Formula  Method  Valence band discontinuity ΔE_v (positive if higher in NaScO2) [eV]  Conduction band discontinuity ΔE_c (positive if higher in NaScO2) [eV]
rhombohedral NaScO2(10-14)/tetragonal SnO2(110) junction  r2SCAN+rVV10 with HSE06 band edges  0.163  3.10